DFT results

According to PBEsol+DMFT, Pt4TiSSe9 in P3m1, no. 156 has a Sommerfeld coefficient γ of 7.42 mJ/(mol K²). According to r²SCAN, Mg6Pd16Si7 in Fm-3m, no. 225 has a ΔE_hull of 0.0 meV/atom, a cohesive energy of 4.45 eV per atom, a DOS at EF of 0.43 per eV per atom, a Sommerfeld constant without mass enhancement of 29.6 mJ/(mol K²) and a volumetric mass density of 7.79 g/cm³. At the r²SCAN level, CaPdIn5 in P4/mmm, no. 123 shows a ΔE_hull of 13 meV/atom, a cohesive energy of 3.06 eV per atom, a DOS at EF of 0.35 per eV per atom, a Sommerfeld constant without mass enhancement of 5.74 mJ/(mol K²) and a volumetric mass density of 7.19 g/cm³. At the r²SCAN level, U4Os7Ge6 in Im-3m, no. 229 shows a ΔE_hull of 0.0 meV/atom, a cohesive energy of 6.43 eV per atom, a DOS at EF of 1.08 per eV per atom, a Sommerfeld constant without mass enhancement of 43.5 mJ/(mol K²), a volumetric mass density of 15.52 g/cm³ and a formation energy with SOC of -0.463 eV per atom. According to a learned potential, harmonic, on a structure that the potential relaxed and DFT didn't, Zr2AlSi in Amm2 (element: Zr) has a first phononic band gap edge ratio from a machine-learned interatomic potential (upper/lower, 1 when there is no gap) of 1.37, an EZP (ML potential) of 44.7 meV/atom, a vibrational contribution to the entropy at T = 298 K (ML potential) of 100.8 J/(mol K), a centroid of the Zr partial VDOS from a machine-learned force field (MLFF) of 168 cm⁻¹ and a one-dimensional root-mean-square displacement of zirconium at 298 K (MLIP) of 0.064 Å. According to r²SCAN, Ni3Zn2Sb in P-3m1, no. 164 has a ΔE_hull of 99 meV/atom, a cohesive energy of 3.40 eV per atom, a DOS at EF of 0.44 per eV per atom, a Sommerfeld constant without mass enhancement of 6.24 mJ/(mol K²), a volumetric mass density of 9.16 g/cm³ and a formation energy with SOC of -0.152 eV per atom. At the r2SCAN+rVV10 level, Rb3Na2US6 in C2/m shows a ΔE_hull of 88 meV/atom, a cohesive energy of 3.77 eV per atom, a DOS at EF of 0.79 per eV per atom, a Sommerfeld constant without mass enhancement of 22.3 mJ/(mol K²), a volumetric mass density of 3.69 g/cm³ and a formation energy with SOC of -1.354 eV per atom. According to r²SCAN, Ga7AlAs8 in F-43m, no. 216 has an average atomic volume at 300 K of 22.93 Å3/atom, a density at 300 K of 5.04 g/cm³, a bulk modulus without zero-point or thermal effects of 73 GPa, a bulk modulus at 0 K of 72 GPa, a bulk modulus at 300 K of 71 GPa and a constant-pressure heat capacity at 300 K of 371 J/(mol K). According to r²SCAN, PdPt3Cu2 in Fddd, no. 70 has a ΔE_hull of 24 meV/atom, a cohesive energy of 4.94 eV per atom, a DOS at EF of 0.98 per eV per atom, a Sommerfeld constant without mass enhancement of 13.86 mJ/(mol K²), a volumetric mass density of 16.03 g/cm³ and a formation energy with SOC of -0.116 eV per atom. At the PBEsol+DMFT level, ZrPtNiCu in Pmmm, no. 47 shows a Sommerfeld coefficient γ of 9.188 mJ/(mol K²). At the r²SCAN level, NiRuGaAl in Pmmm, no. 47 shows a ΔE_hull of 2 meV/atom, a cohesive energy of 4.94 eV per atom, a DOS at EF of 0.24 per eV per atom, a Sommerfeld constant without mass enhancement of 2.24 mJ/(mol K²) and a volumetric mass density of 8.44 g/cm³. At the r²SCAN level, CaZn5 in P6/mmm shows an average atomic volume at 300 K of 17.36 Å3/atom, a density at 300 K of 5.85 g/cm³, a bulk modulus without zero-point or thermal effects of 72 GPa, a bulk modulus at 0 K of 70 GPa, a bulk modulus at 300 K of 66 GPa and a constant-pressure heat capacity at 300 K of 150.6 J/(mol K).